Calculated properties

[PET-MAD-S 1.6+D3(BJ) (machine-learned potential)] B₂ClBr₅ (space group Pm, monoclinic): formation energy = -0.9 eV per atom
[r2SCAN] Sc3AgGa2 (space group P-3m1): formation energy = -0.5 eV per atom
[SevenNet-l3i5 (machine-learned potential)] Mo₂VSi₃ (space group Amm2, orthorhombic): formation energy = -0.4 eV per atom
[r2SCAN] La₁₄AlBi (space group P4/mmm, tetragonal): formation energy = -0.2 eV per atom
[LDA] Cd₂Zn₂Se₃Te (space group C2, monoclinic) (remark: doubtful: it includes the strain energy of another functional's geometry): formation energy = -0.5 eV per atom
[PBEsol] V₆Ga₂CN (space group C2/m, monoclinic): formation energy = -0.6 eV per atom
[MACE-MPA-0 (machine-learned potential)] W4CuAgAl6 (space group C2/m): formation energy = 0.0 eV per atom
[PBEsol+D3] In2Ga3P4Sb (space group R3m) (remark: doubtful: it includes the strain energy of another functional's geometry): formation energy = -0.2 eV per atom
[PET-OMAD-S (machine-learned potential)] Pb2Sn2TeS2Se (space group Cm): formation energy = -0.4 eV per atom
[r2SCAN] ZrSnO₄ (space group P2/c, monoclinic): formation energy = -2.8 eV per atom
[r2SCAN] Ca₃Pd₂Au (space group Cmmm, orthorhombic): formation energy = -0.7 eV per atom
[r2SCAN+rVV10] Ag₂P₂O₅F₂ (space group C2/c, monoclinic): formation energy = -1.9 eV per atom
[r2SCAN+U] NaUO(PO₄) (space group C2/c, monoclinic): formation energy = -2.9 eV per atom
[PBEsol] Mg₂Sb₂SeS₃I₂ (space group Cm, monoclinic): formation energy = -0.8 eV per atom
[r2SCAN] V₂Ni₃Pd (space group Pmm2, orthorhombic): formation energy = -0.2 eV per atom
[PBEsol] NbPt₂ (space group Fd-3m, cubic): formation energy = -0.3 eV per atom
[PBEsol] La₂Al₂TeSe₃ (space group Pm, monoclinic): formation energy = -1.3 eV per atom
[r2SCAN] Na₄Pd₃RhO₈ (space group C2/m, monoclinic): formation energy = -1.1 eV per atom
[r2SCAN] InZr₂TiN₅ (space group P2₁, monoclinic): formation energy = -1.3 eV per atom
[HSE06] BiSeO (space group I4/mmm, tetragonal) (remark: doubtful: it includes the strain energy of another functional's geometry): formation energy = -0.7 eV per atom
[r2SCAN] GaGeV₈S₁₆ (space group P-4m2, tetragonal): formation energy = -1.1 eV per atom
[HSE06] RbKNaSb (space group P6₃mc, hexagonal): formation energy = -0.5 eV per atom
[SCAN] PtPdNi2Si2 (space group P4mm) (remark: doubtful: it includes the strain energy of another functional's geometry): formation energy = -0.7 eV per atom
[PBEsol] α-Ta₅Si₃: formation energy = -0.7 eV per atom; vs expt.: formation enthalpy -76 kcal/mol, or -0.412 eV/atom (298 K)